DFT results

Formula, Symmetry, System, Functional, Remark, Result
RhRuS4, P21/c, -, hybrid DFT (HSE06), -, largest unsigned sphere-projected magnetic moment among rhodium sites 0.57 μB
olivine-type GeHoNaO4, -, at 300 K, DFT (r2SCAN), -, cubic anharmonicity of the forces at classical thermal amplitudes as a percentage of the harmonic term 16; percentage contribution of four-phonon processes to the scattering of heat-carrying phonons 5; percentage contribution of tunneling to thermal conductivity 6
monoclinic NiO5Tc, C2/c, -, r²SCAN+U, -, E_hull 175 meV/atom; density ρ 3.77 g cm⁻³
rhombohedral Al2As4In5Sb3, R3m, -, PET-OMAD-S (machine-learned potential), -, lowest q = 0 optical phonon frequency ν_opt (minus sign if imaginary) 22.55 cm-1
rhombohedral Ag3BiS3, R3c, -, DFT (r2SCAN), -, "highest thickness-shear piezoelectric coupling K² 11.8 %; maximum effective transverse piezoelectric coefficient e31,f 0.55 C m⁻²"
monoclinic Cu4Ga2Zr3, C2/m, -, DFT (r2SCAN), -, ε1 at 633 nm -1.9; imaginary permittivity ε″ at 633 nm 16
orthorhombic AlAuS2, Ibam, -, r²SCAN+D3(BJ), -, computed energy band gap 1.67 eV
trigonal GdK2O8RbTa2, P-3m1, -, DFT (r2SCAN), -, mean local plus induced spin moment per Gd atom 7 μB
Cu2ZnSiTe2S2, Fmm2, -, DFT (r2SCAN), -, elastic tensor component C11 106 GPa; elastic tensor component C12 29.1 GPa; elastic tensor component C13 54.6 GPa; elastic tensor component C22 131 GPa; elastic tensor component C23 51.9 GPa; elastic tensor component C33 94.6 GPa
Co10Ni2Pd4N3, I4/mmm, -, DFT (r2SCAN), -, rigidity modulus 94 GPa; modulus of elasticity 246 GPa
rhombohedral GaO24P6Sb3, R3, -, r²SCAN+SOC, -, r2SCAN-calculated gap including spin-orbit effects 3.75 eV
tetragonal CoCrFe2, I-4m2, on the lattice of CrFe2Rh, optB86b-vdW, doubtful, average DOS within approximately ±0.2 eV of the Fermi level 1.126 states/eV per atom; mean carrier speed at the Fermi energy 2.487 10⁵ m/s; degree of spin polarisation around EF -52.54 %; highest spin moment of any atom 2.178 μB
cubic CoLiPbZr, F-43m, -, PBEsol+DMFT, -, long-time d-shell moment in the paramagnet (maximum over sites) 0.049 μB; largest instantaneous d-electron local moment 1.400 μB
tetragonal PtRuSb2Zr2, I-42d, -, r²SCAN+SOC, "The undoped crystal's own electrons and holes change the coefficient by 10 μV/K or more up to 10¹⁸ per cm³ at 900 K, and the second set's often at heavier doping and lower temperature too. Those values hang on the gap, and on giving electrons and holes the same relaxation time. HSE06 gives these bands a gap of 1.59 eV", S_undoped(600 K) with DOS scattering 218 μV/K; S_undoped(900 K) with DOS scattering 18 μV/K
monoclinic C12H11ClN4O2Pd, C2/m, -, r²SCAN+rVV10 shifted to the HSE06 gap, -, "computed absorption onset relative to the band gap 0.01 eV; photon energy hν at the 10 per micron onset of direct absorption 2.45 eV; linear absorption coefficient (direct transitions, 589 nm) 0.00 per μm; theoretical maximum power conversion efficiency of a 0.5 μm thick solar cell from direct absorption 11.3 %"
CsRbY2Ti3O10, P-1, -, DFT (r2SCAN), -, net magnetic moment μ 0.00 μB/atom
tetragonal Co2CrGe, P4/mmm, -, DFT (PBEsol), -, average DOS within approximately ±0.2 eV of the Fermi level 0.507 states/eV per atom; mean carrier speed at the Fermi energy 2.407 10⁵ m/s; degree of spin polarisation around EF 92.83 %; highest spin moment of any atom 1.959 μB
monoclinic CdMg2Se3, Cc, H at an interstitial site (H_i), r²SCAN+rVV10 with HSE06 band edges, -, (+/-) charge transition level above the VBM 1.81 eV; (+/-) charge transition level below the CBM 1.07 eV
wurtzite magnesium selenide, P6_3mc, -, r²SCAN+rVV10, -, specific heat c at room temperature 0.445 kJ/(kg K)
monoclinic Li2HPO3·H2O, P2_1/c, "interstitial Li (Li_i), in equilibrium with the phases into which the crystal would decompose", r²SCAN+rVV10 with HSE06 band edges, further charges may be stable, formation energy in the +1 charge state with the Fermi level at the valence band maximum -2.48 eV
orthorhombic AgO7SbSe2, Cmcm, -, r²SCAN+rVV10, -, silver electric field gradient (Vzz) 11.7 ×10²¹ V/m²; Ag-site field-gradient asymmetry parameter 0.06; antimony electric field gradient (Vzz) -11.9 ×10²¹ V/m²; Sb-site field-gradient asymmetry parameter 0.13; magnitude of e²qQ/h at the Sb site 156 MHz; highest pure quadrupole resonance frequency of antimony 46.6 MHz
tetragonal ordered Cs0.25Na0.75Li3GeO4, I4/m, -, DFT (r2SCAN), -, maximum polar-mode LO frequency ωLO 831 cm-1
tetragonal AgAuPd2, P4/mmm, -, hybrid DFT (HSE06), -, computed energy band gap 0.00 eV
trigonal CdCl6CsTl, P312, -1.5% biaxial strain in the (0001) plane, r²SCAN50+SOC, -, computed smallest valence-to-conduction band gap at the same k-point 6.555 eV